DFT (r2SCAN) predicts that hexagonal Ba₃YbRuIrO₉ in P6₃mc has a principal component of the electric field gradient at the ruthenium site of 2.14 ×10²¹ V/m², an EFG asymmetry parameter η at the Ru site of 0.60, an abs(C_Q) for Ru of 23.8 MHz and a position of the highest-frequency peak in the ruthenium NQR spectrum of 6.73 MHz.
DFT (r2SCAN) gives tetragonal CeCdSn₂ in P4/mmm a Ce 5d PDOS at E_F (states/eV/Ce atom) of 0.51, a Ce 4f PDOS at E_F (states/eV/Ce atom) of 1.05, a Cd 4d PDOS at E_F (states/eV/Cd atom) of 0.008, a Sn 5s PDOS at E_F (states/eV/Sn atom) of 0.048 and a Sn 5p PDOS at E_F (states/eV/Sn atom) of 0.34.
DFT (r2SCAN) predicts that monoclinic CsNa₂Cl₃·2H₂O in C2/c has a ⟨q_Bader⟩(Cs) of 0.87 e, a ⟨q_Bader⟩(Na) of 0.89 e, a ⟨q_Bader⟩(O) of -1.27 e, a ⟨q_Bader⟩(H) of 0.60 e and a ⟨q_Bader⟩(Cl) of -0.84 e.
DFT (r2SCAN) predicts that tetragonal TiV₄Mn₅ in P4/mmm (remark: metallic, and in good metals electrons carry most of the heat) has a B/G ratio of 0.83, a speed of longitudinal sound waves of 5.26 km s⁻¹, a speed of sound (transverse waves) of 3.58 km s⁻¹, a mean sound velocity v_m of 3.90 km s⁻¹, a θ_D of 492 K and a minimum lattice thermal conductivity of 1.2 W m⁻¹ K⁻¹.
TM predicts that Cs2Cd2AsBi in P4mm has a calculated energy gap of 0.00 eV.
DFT (r2SCAN) predicts that orthorhombic BeP₂O₆ in C222₁ has a calculated slope of the minimum direct gap vs. ln(V/V_0) of -3.93 eV and a bulk modulus B of 72.1 GPa.
r²SCAN+U and HSE06 predicts that monoclinic Ca₂HfWO₆ in P2₁/c has an electronic contribution to the dielectric constant of 4.74, an ionic contribution to the dielectric constant of 16.3, a refraction index of 2.18, an optical birefringence of 0.051, a R (below E_g) of 0.137 and an α_e of 16.4 Å³ per formula unit.
r²SCAN+U and HSE06 gives BaMo2O3(PO4)(P2O7) in Cc a C46 of -11.4 GPa.
DFT (r2SCAN) predicts that monoclinic Mg₃MoN₄ in C2/m has an electron band mass of 1.80 mₑ.
r²SCAN shifted to the HSE06 gap predicts that Ba2SmSbO6 in Fm-3m (remark: 4f levels left out) has a long-wavelength limit of the optical refractive index n_∞ of 1.94, an electronic contribution to the dielectric constant of 3.76, a refractive index at 589 nm of 1.97, a ν_d of 44, a direct optical absorption onset E_onset at 1 μm⁻¹ of 6.29 eV and a calculated energy difference ΔE (absorption onset minus band gap) of 0.58 eV.
r²SCAN+rVV10 predicts that monoclinic Cs₃RuCl₆ in C2/m has a minimum ruthenium–chlorine bond distance d_min of 2.37 angstrom and a minimum cesium–chlorine bond distance d_min of 3.25 angstrom.
an optimally tuned hybrid (PBE-based, with a spin-orbit correction) predicts that AlAsO4 in Cmcm has a calculated E_g^dir − E_g (optimally tuned hybrid) of 0.00 eV.
DFT (r2SCAN) gives SrVO3Cl in Pnma a ⟨q_Bader⟩(Sr) of 1.68 e, a ⟨q_Bader⟩(V) of 2.28 e, a ⟨q_Bader⟩(O) of -1.05 e and a ⟨q_Bader⟩(Cl) of -0.79 e.
r²SCAN+rVV10 predicts that tetragonal Bi₂OSe₂ in P4/nmm has a formation energy relative to the convex hull of 32 meV per atom, a cohesive energy of the solid of 3.41 eV/atom, a theoretical density of 8.24 g cm⁻³ and a formation enthalpy with spin-orbit coupling of -0.612 eV/atom.
MACE-MPA-0 (machine-learned potential) predicts that trigonal NbTa₃Co₇Cu in P3m1 (+1.5% shear deformation between [11̄00] and [0001]) has an energy relative to the unstrained structure of 0.369 meV per atom and a shearing stress of 0.615 GPa.
r²SCAN+rVV10 predicts that a-Si-Na-Li-O (cation ratio Si:Na:Li = 62:20:18) (remark: a learned potential made the glass) has a phonon heat capacity C_v(100 K) in the harmonic approximation of 0.330 J/g·K, a phonon heat capacity C_v(150 K) in the harmonic approximation of 0.503 J/g·K, a phonon heat capacity C_v(200 K) in the harmonic approximation of 0.641 J/g·K, a phonon heat capacity C_v(250 K) in the harmonic approximation of 0.753 J/g·K, a phonon heat capacity C_v(300 K) in the harmonic approximation of 0.844 J/g·K and a phonon heat capacity C_v(400 K) in the harmonic approximation of 0.979 J/g·K.